Computed values

formula & symmetry & system & theory & result \\
\hline
Ca3PbO & Pm-3m & on the lattice of Ba3PbO & HSE & theoretical energy gap 0.0 eV \\
Li2ZnAl2O5 & Cc & - & GGA-PBEsol & mass density 3.39 g cm⁻³ \\
LiLu2NbO6 & R3 & - & r2SCANh & theoretical direct gap Eg^dir 5.42 eV; mass density 7.25 g cm⁻³ \\
Ta2Co & I4/mcm & - & GGA-PBEsol & average DOS within approximately ±0.2 eV of the Fermi level 0.824 states/eV per atom; arithmetic mean of the Voigt and Reuss shear moduli 84.26 GPa; Hill-averaged Young's modulus 226.4 GPa; C11 369.9 GPa; C12 194.9 GPa; C13 160.2 GPa \\